Calculations on La2Mg2In3 (Cmcm) with r2SCAN meta-GGA (remark: metallic, and in good metals electrons carry most of the heat) yield a bulk-to-shear modulus ratio of 1.37, a compressional wave velocity of 4.25 km s⁻¹, a transverse acoustic velocity of 2.59 km s⁻¹, a v_m of 2.86 km s⁻¹, a θ_D of 280 K and a minimum lattice thermal conductivity of 0.57 W m-1 K-1.

Calculations on Li4TaN3 (Ibca) with r2SCAN meta-GGA yield a bulk-to-shear modulus ratio of 1.35, a compressional wave velocity of 5.97 km s⁻¹, a transverse acoustic velocity of 3.65 km s⁻¹, a v_m of 4.03 km s⁻¹, a θ_D of 549 K and a minimum lattice thermal conductivity of 1.5 W m-1 K-1.

With r2SCAN meta-GGA, we obtain for Zr2Pd9In (P4/mmm) (remark: metallic, and in good metals electrons carry most of the heat) a bulk-to-shear modulus ratio of 2.25, a compressional wave velocity of 5.07 km s⁻¹, a transverse acoustic velocity of 2.68 km s⁻¹, a v_m of 2.99 km s⁻¹, a θ_D of 354 K and a minimum lattice thermal conductivity of 0.91 W m-1 K-1.

With r2SCAN+rVV10, we obtain for tetragonal thallium monoselenide a bulk-to-shear modulus ratio of 2.01, a compressional wave velocity of 2.48 km s⁻¹, a transverse acoustic velocity of 1.36 km s⁻¹, a v_m of 1.51 km s⁻¹, a θ_D of 148 K and a minimum lattice thermal conductivity of 0.31 W m-1 K-1. When it is measured, the Debye temperature is 180 K (tetragonal).

Calculations on Mg2Ru2P (P4/mbm) with r2SCAN meta-GGA (remark: metallic, and in good metals electrons carry most of the heat) yield a bulk-to-shear modulus ratio of 2.22, a compressional wave velocity of 6.18 km s⁻¹, a transverse acoustic velocity of 3.28 km s⁻¹, a v_m of 3.67 km s⁻¹, a θ_D of 437 K and a minimum lattice thermal conductivity of 1.1 W m-1 K-1.

Calculations on Y3Cu2Al4 (C2/m) with r2SCAN meta-GGA (remark: metallic, and in good metals electrons carry most of the heat) yield a bulk-to-shear modulus ratio of 1.43, a compressional wave velocity of 5.82 km s⁻¹, a transverse acoustic velocity of 3.50 km s⁻¹, a v_m of 3.88 km s⁻¹, a θ_D of 423 K and a minimum lattice thermal conductivity of 0.96 W m-1 K-1.

With r2SCAN meta-GGA, we obtain for Ir3InB (R-3m) (remark: metallic, and in good metals electrons carry most of the heat) a bulk-to-shear modulus ratio of 2.41, a compressional wave velocity of 4.62 km s⁻¹, a transverse acoustic velocity of 2.39 km s⁻¹, a v_m of 2.67 km s⁻¹, a θ_D of 327 K and a minimum lattice thermal conductivity of 0.88 W m-1 K-1.

With r2SCAN meta-GGA, we obtain for URuB4 (Cmmm) (remark: metallic, and in good metals electrons carry most of the heat) a bulk-to-shear modulus ratio of 1.26, a compressional wave velocity of 6.87 km s⁻¹, a transverse acoustic velocity of 4.27 km s⁻¹, a v_m of 4.71 km s⁻¹, a θ_D of 646 K and a minimum lattice thermal conductivity of 1.8 W m-1 K-1.

With r2SCAN+rVV10, we obtain for Ca2MnTe3 (Cmcm) a bulk-to-shear modulus ratio of 2.62, a compressional wave velocity of 3.17 km s⁻¹, a transverse acoustic velocity of 1.60 km s⁻¹, a v_m of 1.79 km s⁻¹, a θ_D of 171 K and a minimum lattice thermal conductivity of 0.36 W m-1 K-1.

With r2SCAN+rVV10, we obtain for La5YBi6 (C2/m) (remark: metallic, and in good metals electrons carry most of the heat) a bulk-to-shear modulus ratio of 1.73, a compressional wave velocity of 3.47 km s⁻¹, a transverse acoustic velocity of 1.98 km s⁻¹, a v_m of 2.20 km s⁻¹, a θ_D of 199 K and a minimum lattice thermal conductivity of 0.38 W m-1 K-1.

Calculations on Ca5SnTe6 (C2/m) with r2SCAN+rVV10 yield a bulk-to-shear modulus ratio of 1.60, a compressional wave velocity of 4.08 km s⁻¹, a transverse acoustic velocity of 2.38 km s⁻¹, a v_m of 2.64 km s⁻¹, a θ_D of 247 K and a minimum lattice thermal conductivity of 0.49 W m-1 K-1.

Calculations on SmAlGe (I41md) with r2SCAN meta-GGA (remark: metallic, and in good metals electrons carry most of the heat) yield a bulk-to-shear modulus ratio of 1.46, a compressional wave velocity of 5.05 km s⁻¹, a transverse acoustic velocity of 3.02 km s⁻¹, a v_m of 3.34 km s⁻¹, a θ_D of 357 K and a minimum lattice thermal conductivity of 0.80 W m-1 K-1.

Calculations on Y7Ni5In6Ge3 (P-6) with r2SCAN meta-GGA (remark: metallic, and in good metals electrons carry most of the heat) yield a bulk-to-shear modulus ratio of 1.84, a compressional wave velocity of 4.66 km s⁻¹, a transverse acoustic velocity of 2.62 km s⁻¹, a v_m of 2.91 km s⁻¹, a θ_D of 316 K and a minimum lattice thermal conductivity of 0.73 W m-1 K-1.

Calculations on Cu2NiSi (I-4m2) with r2SCAN meta-GGA (remark: metallic, and in good metals electrons carry most of the heat) yield a bulk-to-shear modulus ratio of 3.64, a compressional wave velocity of 5.73 km s⁻¹, a transverse acoustic velocity of 2.57 km s⁻¹, a v_m of 2.90 km s⁻¹, a θ_D of 387 K and a minimum lattice thermal conductivity of 1.2 W m-1 K-1.

With r2SCAN meta-GGA, we obtain for CdPdF6 (R-3) a bulk-to-shear modulus ratio of 1.86, a compressional wave velocity of 3.32 km s⁻¹, a transverse acoustic velocity of 1.86 km s⁻¹, a v_m of 2.07 km s⁻¹, a θ_D of 259 K and a minimum lattice thermal conductivity of 0.69 W m-1 K-1.

Calculations on NaOH·H2O (Pbca) with r2SCAN+rVV10 yield a bulk-to-shear modulus ratio of 2.07, a compressional wave velocity of 5.09 km s⁻¹, a transverse acoustic velocity of 2.76 km s⁻¹, a v_m of 3.08 km s⁻¹, a θ_D of 449 K and a minimum lattice thermal conductivity of 1.4 W m-1 K-1.

Calculations on Mg3Ni4Ga2 (C2/m) with r2SCAN meta-GGA (remark: metallic, and in good metals electrons carry most of the heat) yield a bulk-to-shear modulus ratio of 2.31, a compressional wave velocity of 4.95 km s⁻¹, a transverse acoustic velocity of 2.60 km s⁻¹, a v_m of 2.90 km s⁻¹, a θ_D of 350 K and a minimum lattice thermal conductivity of 0.93 W m-1 K-1.

With r2SCAN meta-GGA, we obtain for Y3Al3Si (Imm2) a bulk-to-shear modulus ratio of 1.47, a compressional wave velocity of 6.00 km s⁻¹, a transverse acoustic velocity of 3.58 km s⁻¹, a v_m of 3.96 km s⁻¹, a θ_D of 414 K and a minimum lattice thermal conductivity of 0.90 W m-1 K-1.

With r2SCAN+U, we obtain for SrNi2V2O8 (I41cd) a bulk-to-shear modulus ratio of 1.93, a compressional wave velocity of 6.00 km s⁻¹, a transverse acoustic velocity of 3.32 km s⁻¹, a v_m of 3.70 km s⁻¹, a θ_D of 483 K and a minimum lattice thermal conductivity of 1.4 W m-1 K-1.

With r2SCAN meta-GGA, we obtain for MgPd2 (C2/m) (remark: metallic, and in good metals electrons carry most of the heat) a bulk-to-shear modulus ratio of 3.07, a compressional wave velocity of 4.65 km s⁻¹, a transverse acoustic velocity of 2.21 km s⁻¹, a v_m of 2.49 km s⁻¹, a θ_D of 298 K and a minimum lattice thermal conductivity of 0.82 W m-1 K-1.

Calculations on C14H13NO3S (P-1) with r2SCAN+rVV10 yield a bulk-to-shear modulus ratio of 2.52, a compressional wave velocity of 3.51 km s⁻¹, a transverse acoustic velocity of 1.79 km s⁻¹, a v_m of 2.01 km s⁻¹, a θ_D of 282 K and a minimum lattice thermal conductivity of 0.88 W m-1 K-1.

Calculations on Sr3TiRuO7 (I4mm) with r2SCAN meta-GGA (remark: metallic, and in good metals electrons carry most of the heat) yield a bulk-to-shear modulus ratio of 1.77, a compressional wave velocity of 7.04 km s⁻¹, a transverse acoustic velocity of 4.00 km s⁻¹, a v_m of 4.44 km s⁻¹, a θ_D of 563 K and a minimum lattice thermal conductivity of 1.5 W m-1 K-1.

Calculations on Mn4Fe3Al (Immm) with r2SCAN meta-GGA (remark: metallic, and in good metals electrons carry most of the heat) yield a bulk-to-shear modulus ratio of 1.59, a compressional wave velocity of 5.53 km s⁻¹, a transverse acoustic velocity of 3.23 km s⁻¹, a v_m of 3.59 km s⁻¹, a θ_D of 457 K and a minimum lattice thermal conductivity of 1.2 W m-1 K-1.

Calculations on Mg4Ag2Zn3 (P-3m1) with r2SCAN meta-GGA (remark: metallic, and in good metals electrons carry most of the heat) yield a bulk-to-shear modulus ratio of 2.63, a compressional wave velocity of 4.19 km s⁻¹, a transverse acoustic velocity of 2.10 km s⁻¹, a v_m of 2.36 km s⁻¹, a θ_D of 271 K and a minimum lattice thermal conductivity of 0.70 W m-1 K-1.

Calculations on Mg6Ni5Rh (Cmmm) with r2SCAN meta-GGA (remark: metallic, and in good metals electrons carry most of the heat) yield a bulk-to-shear modulus ratio of 1.95, a compressional wave velocity of 5.63 km s⁻¹, a transverse acoustic velocity of 3.11 km s⁻¹, a v_m of 3.46 km s⁻¹, a θ_D of 429 K and a minimum lattice thermal conductivity of 1.1 W m-1 K-1.

Calculations on CaSc2Te4 (P2/m) with r2SCAN+rVV10 yield a bulk-to-shear modulus ratio of 1.53, a compressional wave velocity of 3.92 km s⁻¹, a transverse acoustic velocity of 2.31 km s⁻¹, a v_m of 2.56 km s⁻¹, a θ_D of 243 K and a minimum lattice thermal conductivity of 0.48 W m-1 K-1.

Calculations on WFePd4 (P4/mmm) with r2SCAN meta-GGA (remark: metallic, and in good metals electrons carry most of the heat) yield a bulk-to-shear modulus ratio of 2.52, a compressional wave velocity of 4.94 km s⁻¹, a transverse acoustic velocity of 2.51 km s⁻¹, a v_m of 2.82 km s⁻¹, a θ_D of 343 K and a minimum lattice thermal conductivity of 0.93 W m-1 K-1.

With r2SCAN meta-GGA, we obtain for TaWC (P3m1) (remark: metallic, and in good metals electrons carry most of the heat) a bulk-to-shear modulus ratio of 1.74, a compressional wave velocity of 5.77 km s⁻¹, a transverse acoustic velocity of 3.29 km s⁻¹, a v_m of 3.66 km s⁻¹, a θ_D of 462 K and a minimum lattice thermal conductivity of 1.2 W m-1 K-1.

With r2SCAN meta-GGA, we obtain for Sc5Au4In (P4/mmm) (remark: metallic, and in good metals electrons carry most of the heat) a bulk-to-shear modulus ratio of 2.63, a compressional wave velocity of 4.08 km s⁻¹, a transverse acoustic velocity of 2.05 km s⁻¹, a v_m of 2.30 km s⁻¹, a θ_D of 252 K and a minimum lattice thermal conductivity of 0.62 W m-1 K-1.

Calculations on CaS2O3·6H2O (P-1) with r2SCAN+rVV10 yield a bulk-to-shear modulus ratio of 2.16, a compressional wave velocity of 5.27 km s⁻¹, a transverse acoustic velocity of 2.82 km s⁻¹, a v_m of 3.15 km s⁻¹, a θ_D of 449 K and a minimum lattice thermal conductivity of 1.4 W m-1 K-1.

With r2SCAN meta-GGA, we obtain for SrAg2Au (Cmcm) (remark: metallic, and in good metals electrons carry most of the heat) a bulk-to-shear modulus ratio of 2.92, a compressional wave velocity of 3.21 km s⁻¹, a transverse acoustic velocity of 1.56 km s⁻¹, a v_m of 1.75 km s⁻¹, a θ_D of 183 K and a minimum lattice thermal conductivity of 0.43 W m-1 K-1.

Calculations on Bi14Mo5O36 (C2) with r2SCAN meta-GGA yield a bulk-to-shear modulus ratio of 2.20, a compressional wave velocity of 3.85 km s⁻¹, a transverse acoustic velocity of 2.05 km s⁻¹, a v_m of 2.29 km s⁻¹, a θ_D of 276 K and a minimum lattice thermal conductivity of 0.72 W m-1 K-1.